Simulation summary

* rhombohedral Ge2SbTe2 (space group R3m), start: HSE06: G0W0 from HSE06 lowest direct QP gap from one-shot GW starting from HSE06 0.74 eV, excess of the smallest direct quasiparticle bandgap over the fundamental one in one-shot GW from HSE06 0.31 eV
* orthorhombic Ba5In4S7Te4 (space group Imm2), +1% equibiaxial strain in (001): PBEsol strain-induced change in total energy 1.240 meV per atom, half-trace of the in-plane stress tensor (compression negative) 0.680 GPa
* LiMgMn2Ni4 (space group P4/mmm): r2SCAN net magnetization 1.16 μB/atom
* cubic Li8Se3O (space group Pm-3m): PBE orientationally averaged electronic relative permittivity εr,∞ 4.219, polarization-averaged long-wavelength refractive index 2.054, birefringence Δn (ne − no) 0.000
* rhombohedral GaScN2 (space group R3m): r2SCAN hole effective mass (harmonic mean over directions) 0.824 mₑ
* tetragonal SrBiCuS3 (space group P4/nmm): r2SCAN D_calc 5.49 g/cm³, E_compound − E_competing phases 77 meV per atom, energy of cohesion 3.80 eV/atom
* tetragonal Ga2BAs2Sb (space group I-4m2): PBEsol cell volume per atom 21.1 Å3/atom
* GaAlP2 (space group R3m): TPSS cell volume per atom 20.7 Å3/atom
* K3O(N3) (space group P4/mbm), compare: mixture: PBEsol against the same mixture PBEsol energy relative to the mixture of competing phases 18 meV per atom
* full-Heusler LiPd2Ge, ε_[001] = -2%, uniaxial: PBEsol lowest zone-center optical phonon frequency (negative if imaginary) 122.9 cm^-1
* orthorhombic CaPb2O3 (space group Pmmm): r2SCAN net magnetization 0.00 μB/atom
* rhombohedral MnV2O7 (space group R-3m): r2SCAN+U D_calc 2.63 g/cm³
* hexagonal PtTe (space group P-6m2), lattice parameters set to ZrTe values: PBE+SOC mean density of states in a window of roughly ±0.2 eV centred on EF 0.619 states/eV per atom, average electron speed at the Fermi level 4.838 10⁵ m/s
* Cu/S co-doped CdTe (Cu: 10^19.5 cm⁻³, S: 10^19 cm⁻³, growth temperature: 800 °C, anion share: 1): HSE (33% exact exchange) defect energies in mass action base-10 logarithm of the hole concentration per cm³ 18.80, log10 of the number of compensating elementary charges per cm³ 18.1, dopant supersaturation -0.192 eV
* Pb2Si6C7Ge (space group P3m1): rVV10 calculated E_gap 0.00 eV
* triclinic TaMoO4 (space group P-1): r2SCANh cell volume per atom 11.5 Å3/atom